According to r²SCAN+U+rVV10, PbMn3I8 [No. 166] has an atomic volume of 36.4 A^3/atom. According to PBEsol, Ti2Ru4RhAl3 [No. 99] has a lowest optical phonon frequency at Γ (imaginary shown as negative) of 74.29 cm^-1, a phonon-limited basal-plane resistivity at 300 K of 14.60 uOhm cm, a c-axis resistivity due to electron-phonon scattering at 300 K of 20.16 uOhm cm, an electron-phonon coupling strength λ of 0.313 and an electronic MFP λe (T = 300 K) of 8.939 nm.